First-principles data

gallium antimonate (P2$_{1}$/c, #14), 600 K by DFT-r2SCAN -> frequency below which heat is carried (50%) 102 cm-1, frequency below which heat is carried (90%) 271 cm-1